Calculated properties

- Tl2TcBr2F4 (C2/m): r2SCAN+rVV10 volume of the conventional unit cell 378.7 Å³, number of formula units Z 2, volume per atom 21.04 Å³
- cubic SrMgTi2O6 (#225): MACE-MPA-0+D3(BJ) (machine-learned potential) cell volume V 464.3 Å³, number of formula units Z 4, volume per atom 11.61 Å³